Calculated properties

* Ho₅Al₄ [P6₃/mcm]: r2SCAN, quasi-harmonic to first order, at constant pressure, with the electrons' part, if any heat capacity at constant pressure at 300 K (r2SCAN) 222.3 J/(mol K)
* Sc₂Al [P6₃/mmc]: r²SCAN equilibrium volume at 300 K 21.53 Å³/atom, density ρ at T = 300 K 3.01 g/cm³, static-lattice bulk modulus 73 GPa, bulk modulus B at 0 K 72 GPa, bulk modulus B at 300 K 71 GPa, C_p(300 K) 72.0 J/(mol K)
* VSbO₅ [C2/c]: r²SCAN C_V at 50 K 18.9 J/(mol K), C_V at 100 K 51.1 J/(mol K), C_V at 200 K 98.0 J/(mol K), C_V at 298 K 124.6 J/(mol K), C_V at 600 K 156.8 J/(mol K), C_V at 1000 K 167.3 J/(mol K)
* amorphous Si₀.₅₆Ca₀.₃₂Al₀.₁₂O₁.₆₂: r2SCAN+rVV10 (remark: a learned potential made the glass) phonon entropy S_ph (T = 300 K) 1.96 k_B per atom, ZPE 90.8 meV atom⁻¹
* Te₃Se [Im-3m]: r2SCAN+rVV10 ΔE_hull 122 meV atom⁻¹, energy of cohesion 2.45 eV/atom, density of states at the Fermi energy 0.53 per eV per atom, bare linear specific-heat coefficient γ_b 5.00 mJ/(mol K²), crystal density 6.53 g/cm³, E_form (SOC) 0.102 eV/atom
* amorphous Zn₀.₇₉In₀.₁₃Sn₀.₀₈O₁.₁₄₅: r2SCAN+rVV10 (remark: a learned potential made the glass) phonon entropy S_ph (T = 300 K) 2.78 k_B per atom, ZPE 58.4 meV atom⁻¹
* Cs₄K₂Cd₂O [C2/m]: r²SCAN ΔE_hull 84 meV atom⁻¹, energy of cohesion 1.39 eV/atom, density of states at the Fermi energy 0.33 per eV per atom, bare linear specific-heat coefficient γ_b 7.02 mJ/(mol K²), crystal density 3.23 g/cm³
* La5PdSe4 [I4/mmm]: r2SCAN+rVV10 ΔE_hull 38 meV atom⁻¹, energy of cohesion 5.59 eV/atom, density of states at the Fermi energy 0.69 per eV per atom, bare linear specific-heat coefficient γ_b 16.2 mJ/(mol K²), crystal density 6.61 g/cm³
* Zr₂CuGe₄ [Cmcm]: r²SCAN C_V at 50 K 41.3 J/(mol K), C_V at 100 K 109.2 J/(mol K), C_V at 200 K 154.0 J/(mol K), C_V at 298 K 164.5 J/(mol K), C_V at 600 K 172.2 J/(mol K), C_V at 1000 K 173.6 J/(mol K)
* (11-20) VFeSb surface [P6₃/mmc], t_film = 6.5 Å: PBEsol+DMFT Sommerfeld coefficient γ 24.720 mJ/(mol K²)
* SrMgZn₂Ga [Imm2]: r²SCAN ΔE_hull 35 meV atom⁻¹, energy of cohesion 2.15 eV/atom, density of states at the Fermi energy 0.51 per eV per atom, bare linear specific-heat coefficient γ_b 6.00 mJ/(mol K²), crystal density 4.74 g/cm³
* ZrSe [Pnma]: r²SCAN ΔE_hull 82 meV atom⁻¹, energy of cohesion 5.58 eV/atom, density of states at the Fermi energy 0.31 per eV per atom, bare linear specific-heat coefficient γ_b 1.46 mJ/(mol K²), crystal density 6.88 g/cm³
* Ba₄Ti₃O₁₀ [Fmm2]: r2SCAN+rVV10, harmonic ω_upper/ω_lower of the lowest phonon gap (r2SCAN, 1 if none) 1.04, r2SCAN ZPE 56.6 meV atom⁻¹, vib. entropy (298 K, r2SCAN) 379 J/(mol K)
* SrMn₂O₃ [P-3m1]: r2SCAN+U, quasi-harmonic to first order, at constant pressure, with the electrons' part, if any constant-pressure heat capacity C_p at 300 K calculated with r2SCAN+U 135.0 J/(mol K)
* Tl2PbSn [P4mm]: r2SCAN+rVV10 ΔE_hull 42 meV atom⁻¹, energy of cohesion 2.79 eV/atom, density of states at the Fermi energy 0.42 per eV per atom, bare linear specific-heat coefficient γ_b 3.96 mJ/(mol K²), crystal density 10.46 g/cm³, E_form (SOC) 0.041 eV/atom
* Sr₂Cu₂Zn₃ [C2/m]: r²SCAN ΔE_hull 27 meV atom⁻¹, energy of cohesion 2.43 eV/atom, density of states at the Fermi energy 0.50 per eV per atom, bare linear specific-heat coefficient γ_b 8.33 mJ/(mol K²), crystal density 5.63 g/cm³